SevenNet-l3i5 (machine-learned potential) gives monoclinic Sr3CoC3P2N (Pm, No. 6) a ΔE_mix vs. P63/m Sr3CoC3N3 and P63/m Sr3CoC3P3 of 2.731 meV atom⁻¹.